Within HSE06 + SOC, hole transport in lithium barium silicide (Li$_{2}$BaSi) (Pmmn) is found to have a maximum power factor divided by relaxation time at 300 K of 4.7 ×10¹⁰ W/(m K² s), a maximum power factor divided by relaxation time at 600 K of 10 ×10¹⁰ W/(m K² s) and a maximum power factor divided by relaxation time at 900 K of 14 ×10¹⁰ W/(m K² s).
Within r2SCAN, intermetallic Hf$_{2}$CrNi$_{9}$ (P4/mmm) is found to have a N(E$_{F}$) with SOC of 0.59 per eV per atom and an E$_{coh}$ with spin-orbit coupling of 5.01 eV per atom.
intermetallic Ti$_{3}$Ni$_{4}$Zn(10$\bar{1}$1) (R$\bar{3}$m) (top layer Ni, then Ti, Ni, Ti, Ni and Ti) was studied in r2SCAN, where its E$_{vac}$ − E$_{F}$ equals 4.1 eV.
Within optB86b-vdW, lead tin sulfide (Pb$_{3}$SnS$_{4}$) (Amm2) (+1.6% biaxial strain in the (001) plane) is found to have an energy relative to the unstrained structure of 5.175 meV atom⁻¹ and an average in-plane stress (tensile positive) of 2.034 GPa.
intermetallic TiMnPt$_{2}$Ga$_{2}$ (P$\bar{3}$m1) was studied in r2SCAN + SOC, where its MCA constant equals 2.30 MJ/m³, its MCA energy equals 1.3 meV per magnetic atom, its anisotropy field equals 16 T, its magnetic hardness parameter κ equals 4.80, its theoretical limit of the magnetic energy product (BH)_max equals 25 kJ/m³ and its total spin magnetisation (μ₀M_spin) equals 0.35 T.
intermetallic Ba$_{2}$Pt$_{4}$AuGa$_{3}$ (P$\bar{4}$m2) was studied in r2SCAN, where its atomic volume equals 21 Å^3/atom.
Within r2SCAN, CsS$_{2}$O$_{4}$ (P2$_{1}$/c) is found to have a B$_{0}$ of 13 GPa.
ordered Ga$_{0.5}$Al$_{0.5}$P (I$\bar{4}$2d) was studied in r2SCAN, where its hole effective mass in the ab plane equals 0.51 m_0 and its effective mass of holes in the c direction equals 0.51 m_0.
Within r2SCAN+rVV10, the (100) surface of BaAg2SnSe2S2 (C2) (ending in Ag over SeS) is found to have a Δz of surface Ag (positive away from the slab center) of -0.22 Å.
Within r2SCAN, lutetium iron oxide (LuFe$_{2}$O$_{4}$) (C2/m) is found to have a Θ$_{CW}$ of -52 K.
The (001) surface of lanthanum gold fluoride (LaAu$_{2}$F$_{8}$) (I422) (top layer half a layer of Au, then 4 F) was studied in r2SCAN, where its specific surface energy equals 0.4 J m⁻².
The (10-11) surface of Tl2Pb(SeO4)2 (R-3m) (ending in half a plane of Pb over Tl) was studied in r2SCAN+rVV10, where its specific surface energy equals 0.4 J m⁻².
intermetallic Mg$_{3}$Rh$_{2}$Pd (Cmmm) was studied in r2SCAN, where its modulus of elasticity in shear equals 61.1 GPa, its elastic modulus equals 157 GPa, its Poisson ratio equals 0.28, its density equals 7.11 g/cm³, its modulus of hydrostatic compression equals 121 GPa and its A$_{U}$ equals 0.28.
Within r2SCAN, intermetallic NiRh$_{2}$Pt$_{9}$ (P4/mmm) is found to have a formation energy from the elements of 0.0 eV per atom.
scandium ruthenium germanide (ScRuGe) (P$\bar{6}$2m) was studied in PBEsol+DMFT, where its largest persistent d-electron local moment in the paramagnet equals 0.090 Bohr magnetons, its largest instantaneous d-electron local moment equals 1.464 Bohr magnetons and its quasi-particle mass in units of the bare band mass equals 1.107.
Ti$_{5}$ON$_{4}$ (R$\bar{3}$m) was studied in anisotropic Eliashberg theory in PBEsol, where its anisotropic Eliashberg T$_{c}$ equals 20.9 K.